Computed values

the CrScSr2AsO3 (001) surface (P4/nmm, #129) (terminated by O over Sr) was studied in DFT-r2SCAN, where its surface energy equals 0.9 J/m².
the Cu2Ni2FeGd (130) surface (Cmmm, #65) was studied in DFT-r2SCAN, where its surface energy equals 1.8 J/m².
Within DFT-r2SCAN, the Be2AsN3 (021) surface (Cmc21, #36) (remark: may be polar) is found to have a surface energy of 2.2 J/m².
The (10-11) surface of Ti2GaC MAX phase (P63/mmc) (ending in half a plane of C over Ga) was studied in DFT-r2SCAN, where its surface energy equals 2.3 J/m².